DFT results

Nb3Mn2Co7 in R-3m
functional: r2SCAN
unit cell volume (hexagonal axes): 468.7 Å³
number of formula units Z: 3

strontium iron niobate (Sr2FeNbO6) in I4/m
functional: vdW-DF2
remark: not the ground state
conventional cell volume: 270.5 Å³
number of atoms in the cell: 20
volume per atom: 13.52 Å³

In3K2 in I4/mmm
functional: LDA+SOC
unit cell volume (20 atoms): 654.2 Å³

Cu4Pr3Ge4 in Immm
functional: r2SCAN
unit cell volume (22 atoms): 418.9 Å³
volume per atom: 19.04 Å³

TiSc2O in P63/mmc
functional: r2SCAN
unit cell volume (Z = 2): 128.3 Å³

In2Sc4AlYN8 in C2/m
functional: LDA
volume of the conventional unit cell: 365.5 Å³
number of atoms in the cell: 32
volume per atom: 11.42 Å³

NbW2Re in P4mm
functional: PET-OMat-S (machine-learned potential)
conventional cell volume (4 atoms): 65.50 Å³

K3NaTe2O6 in P-3
functional: r2SCAN+rVV10
cell volume (12 atoms): 219.8 Å³

Zn2Zr5C3 in R-3m
functional: PET-OMAD-S (machine-learned potential)
conventional cell volume (hexagonal axes, Z = 3): 474.5 Å³

anatase titanium(IV) oxide
functional: MACE-MPA-0+D3(BJ) (machine-learned potential)
cell volume: 139.0 Å³
number of atoms in the cell: 12
volume per atom: 11.59 Å³

MnTiI4 in C2/m
functional: r2SCAN+U+rVV10
unit cell volume: 410.3 Å³
number of formula units Z: 2

Al3PtIrMo3 in R3
functional: MACE-MPA-0 (machine-learned potential)
unit cell volume (hexagonal axes, Z = 3): 360.8 Å³

Ga5P3Se2S in Pmm2
functional: HSE06
unit-cell volume: 244.0 Å³
number of formula units Z: 1

Ge2SbAsTe5 in P3m1
functional: rev-vdW-DF2
unit-cell volume: 259.6 Å³
number of formula units Z: 1
volume per atom: 28.84 Å³

Zr2Co2Cu in C2/c
functional: PBEsol
unit cell volume: 298.1 Å³
number of atoms in the cell: 20

Cr2MoNbN2 in P4mm
functional: SevenNet-l3i5 (machine-learned potential)
cell volume: 67.13 Å³
number of atoms in the cell: 6
volume per atom: 11.19 Å³

AlAuO2 in R-3m
functional: PBE
unit-cell volume (hexagonal axes, 12 atoms): 135.7 Å³

Pb2Pd2Ba in P4/nmm
functional: r2SCAN
conventional cell volume: 262.3 Å³
number of atoms in the cell: 10

PbHg2F6 in I4/mmm
functional: r2SCAN
cell volume V: 272.5 Å³
number of formula units Z: 2
volume per atom: 15.14 Å³

PdCuS2 in Pmna
functional: r2SCAN
volume of the conventional unit cell (8 atoms): 146.8 Å³

Pb2Ge3Si3 in Pm
functional: r2SCAN+SOC
conventional cell volume: 203.2 Å³
number of atoms in the cell: 8
volume per atom: 25.40 Å³

In4BP5 in R3m
functional: r2SCAN+D3(BJ)-ATM
unit-cell volume (hexagonal axes, Z = 3): 683.7 Å³
volume per atom: 22.79 Å³

AlB2N2P in P3m1
functional: PET-OMAD-S (machine-learned potential)
conventional cell volume: 56.61 Å³
number of formula units Z: 1
volume per atom: 9.435 Å³

Ni2TiSi2 in Fmmm
functional: HISS
unit-cell volume (20 atoms): 248.7 Å³